Calculated properties

r2SCAN run on Sc4PdZn2In (space group R-3m, #166) finished: unsigned quadrupole coupling constant (QCC) of Zn = 1.71 MHz, frequency of the uppermost Zn NQR line = 0.513 MHz, Vzz at the In nucleus = -3.05 ×10²¹ V/m², η of the EFG at In = 0.00, unsigned quadrupole coupling constant (QCC) of In = 56.9 MHz, frequency of the uppermost In NQR line = 9.48 MHz
r2SCAN+rVV10 run on XeF4 (space group P21/c) finished: average Bader charge of Xe = 2.34 e, average Bader charge of F = -0.58 e
r2SCAN run on Ca3Ni7Si2 (space group R-3m, #166) (remark: metallic, and in good metals electrons carry most of the heat) finished: bulk/shear modulus ratio = 2.10, longitudinal sound velocity = 5.63 km/s, shear sound velocity = 3.04 km/s, mean acoustic wave velocity = 3.39 km/s, θD = 413 K, κ_min = 1.1 W/(m K)
r2SCAN run on GdPdSn (space group Pnma) finished: magnitude of ms(Gd) with SOC = 7.09 μ_B
r2SCAN with spin–orbit coupling run on magnesium selenate (space group Pnma, #62), holes finished: S (900 K, doping 1e+18 cm⁻³) = 811 μV K⁻¹, S (900 K, doping 1e+19 cm⁻³) = 612 μV K⁻¹, S (900 K, doping 1e+20 cm⁻³) = 414 μV K⁻¹, S (900 K, doping 1e+21 cm⁻³) = 219 μV K⁻¹
r2SCAN+rVV10 run on Ni2IrPt2 (space group C2/m) finished: net magnetic moment μ = 0.56 μ_B/atom
HSE06 with spin–orbit coupling run on HfGa2 (space group I4_1/amd, #141) finished: intrinsic thermopower at 600 K = 7 μV K⁻¹, intrinsic thermopower at 900 K = 12 μV K⁻¹
HISS run on CaAuZn2Si (space group I4mm, #107), -3.6% uniaxial strain along [100] finished: theoretical E_gap = 0.00 eV
r2SCAN run on MgPtNbO6 (space group P4_2nm, #102) finished: net magnetic moment μ = 0.11 μ_B/atom
PBEsol run on PtPdSi (space group F-43m) (remark: without LO-TO splitting) finished: ω_max(Γ) = 331 1/cm
HISS run on Mg4IrCu (space group I422, #97), at 5 GPa finished: lowest zone-center optical phonon frequency (negative if imaginary) = 117.2 1/cm
r2SCAN run on SrPd(PO4)2 (space group P-3) finished: me* (DOS) = 39 m₀, 300 K effective density of conduction-band states NC = 6.1e+21 cm^-3, energy separation to the next conduction band = 0.00 eV, effective mass (holes) = 3.4 m₀, m*_DOS,h = 5.6 m₀, effective density of states in the valence band at 300 K = 3.4e+20 cm^-3